First-principles data

| Formula | Space group | Functional | Result |
|---|---|---|---|
| Cs2HgSn3S8 | P212121 | revPBE+D3 | unit cell volume 1667 Å³; number of formula units Z 4 |
| monoclinic CrNaO2 | C2/m | r²SCAN | unit cell volume (Z = 2) 80.92 Å³ |
| trigonal O6SbTiYb | P312 | r²SCAN | volume of the conventional unit cell (Z = 1) 109.8 Å³; volume per atom 12.20 Å³ |
| cubic Hg4SSe3 | P-43m | RPBE+D3 | volume of the conventional unit cell 233.2 Å³; number of formula units Z 1 |
| luzonite AlAs4Ga3 | - | GFN1-xTB (tight binding) | unit cell volume 187.2 Å³; number of formula units Z 1 |
| monoclinic AlAs2I2V | Cm | vdW-DF-cx | volume of the unit cell (Z = 2) 324.2 Å³ |
| rhombohedral BaGeO8S2 | R-3m | r²SCAN | unit cell volume (hexagonal axes) 463.9 Å³; number of formula units Z 3 |
| hexagonal Al4C4Si | P63mc | r²SCAN | volume of the conventional unit cell 201.8 Å³; number of atoms in the cell 18; volume per atom 11.21 Å³ |
| orthorhombic Nb2O6Pb | Pbcn | r²SCAN | unit-cell volume 492.8 Å³; number of atoms in the cell 36; volume per atom 13.69 Å³ |
| monoclinic As3Ga5InP3 | Cm | SCAN | volume of the unit cell (24 atoms) 535.1 Å³ |
| tetragonal Mo2Ta | I4/mmm | r²SCAN | cell volume 97.92 Å³; number of formula units Z 2 |
| monoclinic AgBiSn2 | P21/m | WC | volume of the unit cell (Z = 2) 205.3 Å³; volume per atom 25.67 Å³ |